According to r²SCAN+D3(BJ), Ag1 Ga1 P2 S1 Se5 in P1 has a unit cell volume of 230.5 Å³ and a number of atoms in the cell of 10.
At the r2SCAN level, Mn2CoSi3 in Pnma shows a unit cell volume of 299.3 Å³, a number of formula units Z of 4 and a volume per atom of 12.47 Å³.
At the PET-MAD-S 1.6 (machine-learned potential) level, ordered InSb0.75As0.25 in P-43m shows a unit cell volume of 265.9 Å³ and a number of atoms in the cell of 8.
At the PET-MAD-S 1.6 (machine-learned potential) level, HfSi3C4 in P-4m2 shows a unit cell volume of 92.83 Å³, a number of atoms in the cell of 8 and a volume per atom of 11.60 Å³.